First-principles data

At the r2SCAN+rVV10 level, Pt2GaSe5F (space group P21/m, monoclinic) shows a volume of the unit cell (18 atoms) of 382.7 Å³. At the r2SCAN+D3(BJ) level, Zn5S2Se2Te (space group R3m, rhombohedral) shows a cell volume (hexagonal axes) of 665.1 Å³, a number of formula units Z of 3 and a volume per atom of 22.17 Å³. According to PET-MAD-S 1.6 (machine-learned potential), GaAl5N6 (space group Cm, monoclinic) has a unit cell volume (Z = 2) of 253.9 Å³ and a volume per atom of 10.58 Å³. According to BEEF-vdW, K2AlGaTe4 (space group I-42m) has a cell volume of 547.8 Å³ and a number of atoms in the cell of 16. According to r2SCAN, Li2BaGeS4 (space group I-42m, tetragonal) has a volume of the conventional unit cell (16 atoms) of 361.8 Å³. At the HSE06 level, SrGeBr6 (space group Fm-3m, cubic) shows a unit-cell volume (32 atoms) of 1343 Å³ and a volume per atom of 41.97 Å³. At the r2SCAN+rVV10 level, Be(HCO3)2 (space group C2221) shows a volume of the unit cell (88 atoms) of 841.3 Å³ and a volume per atom of 9.560 Å³. According to r2SCAN+rVV10, LiBiUS4 (space group Imma) has a volume of the unit cell of 722.7 Å³, a number of atoms in the cell of 28 and a volume per atom of 25.81 Å³. At the r2SCAN+rVV10 level, B1 RbBr shows a unit cell volume (8 atoms) of 321.0 Å³. According to PBEsol, RuPdGe2 (space group Pmc21, orthorhombic) has a cell volume V of 120.4 Å³, a number of atoms in the cell of 8 and a volume per atom of 15.05 Å³. According to r2SCAN+U, FeThI5Br (space group P1, triclinic) has a cell volume (8 atoms) of 339.7 Å³ and a volume per atom of 42.46 Å³. According to r2SCAN, MnSi (space group P4/mmm) has a unit cell volume (2 atoms) of 23.62 Å³ and a volume per atom of 11.81 Å³. According to MACE-MPA-0 (machine-learned potential), N-phase NaNbO3 has a unit cell volume (hexagonal axes) of 378.0 Å³ and a number of formula units Z of 6. According to BLYP, Nb2CN (space group Pmm2) has a unit cell volume (4 atoms) of 46.67 Å³. According to WC, Ga2Al2NP3 (space group P3m1, trigonal) has a conventional cell volume of 143.7 Å³ and a number of atoms in the cell of 8. According to r2SCAN, Ti6IrNi (space group Pm-3, cubic) has a volume of the conventional unit cell of 122.3 Å³ and a number of atoms in the cell of 8.